Calculated properties

When tetragonal Ag12Zn3Ga [P4/mmm] is calculated with r2SCAN, the interband ε2 (0.5 eV) is 96, the interband ε2 (0.75 eV) is 33, the interband ε2 (1 eV) is 15, the interband ε2 (1.25 eV) is 8.8, the interband ε2 (1.5 eV) is 7.3 and the interband ε2 (2 eV) is 6.3.
When orthorhombic TmPtSi [Pnma] is calculated with r2SCAN, the interband ε2 (0.5 eV) is 35, the interband ε2 (0.75 eV) is 23, the interband ε2 (1 eV) is 18, the interband ε2 (1.25 eV) is 16, the interband ε2 (1.5 eV) is 20 and the interband ε2 (2 eV) is 14.
When tetragonal RhPt3Zn4 [P4/mmm] is calculated with r2SCAN, the interband ε2 (3 eV) is 12 and the interband ε2 (5 eV) is 5.5.
When tetragonal BaPt2Al9 [I4_1/amd] is calculated with r2SCAN, the interband ε2 (3 eV) is 18 and the interband ε2 (5 eV) is 5.9.
When hexagonal SmMgPd [P-62m] is calculated with r2SCAN, the interband ε2 (0.5 eV) is 94, the interband ε2 (0.75 eV) is 58, the interband ε2 (1 eV) is 38, the interband ε2 (1.25 eV) is 20, the interband ε2 (1.5 eV) is 19 and the interband ε2 (2 eV) is 16.
We ran r2SCAN on Pd5AgAu4 [P4/mmm] and found that its interband ε2 (3 eV) is 12 and its interband ε2 (5 eV) is 4.9.
When ScWB3 [Cmcm] is calculated with r2SCAN, the interband ε2 (0.5 eV) is 54, the interband ε2 (0.75 eV) is 38, the interband ε2 (1 eV) is 32, the interband ε2 (1.25 eV) is 28, the interband ε2 (1.5 eV) is 26 and the interband ε2 (2 eV) is 22.
When Mn2Am2O7 [Fd-3m] is calculated with r²SCAN+U, the interband ε2 (3 eV) is 3.8 and the interband ε2 (5 eV) is 4.4.
When monoclinic CaLa5Ir4 [C2/m] is calculated with r2SCAN, the interband ε2 (3 eV) is 15 and the interband ε2 (5 eV) is 9.4.
We ran r2SCAN on BaPt2SnSb [P21/m] and found that its interband ε2 (3 eV) is 8.2 and its interband ε2 (5 eV) is 7.6.
We ran r2SCAN on orthorhombic LuPtSi [Pnma] and found that its interband ε2 (0.5 eV) is 33, its interband ε2 (0.75 eV) is 22, its interband ε2 (1 eV) is 19, its interband ε2 (1.25 eV) is 16, its interband ε2 (1.5 eV) is 20 and its interband ε2 (2 eV) is 14.
We ran r2SCAN on Ca4Pd3Au [P4/mmm] and found that its interband ε2 (3 eV) is 4.6 and its interband ε2 (5 eV) is 3.9.